Simulation summary

V2Pt (Fmmm) by DFT (r2SCAN) -> unit-cell volume 167.4 Å³, number of atoms in the cell 12
K₂GeBr₆ (I4/m) by LAK -> unit-cell volume (18 atoms) 557.0 Å³
SrLaMgRuO₆ (Pc) by DFT (r2SCAN) -> unit-cell volume 245.0 Å³, number of formula units Z 2
MoB4 (P63/mmc) by DFT (r2SCAN) -> unit-cell volume 82.30 Å³, number of atoms in the cell 10